## lanthanum zinc titanate (space group P2_1/c, monoclinic)
DFT-HSE06 results
cell volume V (20 atoms): 246.6 Å³

## PZT 50/50 (space group Pmm2, orthorhombic)
DFT-PBEsol results
cell volume (10 atoms): 135.9 Å³